Computed values

CaIrZnGa (Amm2) / r²SCAN / Fermi-level DOS projected onto Ca 3d orbitals (per eV per Ca atom) 0.23 / Fermi-level DOS projected onto Ir 5d orbitals (per eV per Ir atom) 0.38 / Fermi-level DOS projected onto Zn 3d orbitals (per eV per Zn atom) 0.010 / Fermi-level DOS projected onto Ga 4s orbitals (per eV per Ga atom) 0.048 / Fermi-level DOS projected onto Ga 4p orbitals (per eV per Ga atom) 0.46
Mg4Pd5Sb4 (R3m) / r²SCAN / Fermi-level DOS projected onto Pd 4d orbitals (per eV per Pd atom) 0.26 / Fermi-level DOS projected onto Sb 5s orbitals (per eV per Sb atom) 0.044 / Fermi-level DOS projected onto Sb 5p orbitals (per eV per Sb atom) 0.64